DFT results

MgSc3GeN5 (Pm); r²SCAN; maximum local magnetic moment: 0.41 Bohr magnetons; saturation magnetisation μ_0M_s: 0.01 T; spin polarization ratio at the Fermi energy (absolute value): 34 %; min(E_non-FM) − E_FM: 4 meV per magnetic atom
Gd₃NO₃ (R3m); r²SCAN; maximum local magnetic moment: 6.89 Bohr magnetons; saturation magnetisation μ_0M_s: 0.00 T; min(E_non-FM) − E_FM: -5 meV per magnetic atom